Crystal	Symmetry	Method	Remark	Result
Bi4Se3	C2/m, #12	PBE+D3(BJ)	-	unit cell volume 417.3 Å³; number of formula units Z 2
Ag4TiTe3S	Cm, #8	r2SCAN	-	unit cell volume (Z = 2) 495.0 Å³
GaAl3PAs3	Amm2, #38	PBE+D4	-	volume of the unit cell (16 atoms) 355.6 Å³; volume per atom 22.22 Å³
niobium arsenide	Cmcm, #63	HISS	-	cell volume (24 atoms) 400.9 Å³
LaAg2GeSi	I4mm, #107	HSE06	-	cell volume V 203.4 Å³; number of atoms in the cell 10
ordered W0.5Mo0.5S2	P-6m2, #187	GFN1-xTB (tight binding)	doubtful: it relaxed to a cell whose proportions differ from the given one's by over 8%	volume of the conventional unit cell 103.8 Å³; number of atoms in the cell 6
kesterite CZGSe	-	optB86b-vdW	-	conventional cell volume (16 atoms) 353.8 Å³
Si2SnGe	Cc, #9	GFN1-xTB (tight binding)	-	unit cell volume 393.7 Å³; number of formula units Z 4
AgCu2In	Ama2, #40	PBEsol	-	unit cell volume (16 atoms) 241.6 Å³
Sc6GaTe3S2	C2/m, #12	r2SCAN	-	volume of the conventional unit cell 529.4 Å³; number of formula units Z 2
anticotunnite lithia	-	rigid-ion Morse (force field)	-	volume of the unit cell (12 atoms) 93.22 Å³; volume per atom 7.769 Å³
AlCo	P4/mmm	EAM (force field)	-	unit-cell volume (2 atoms) 21.88 Å³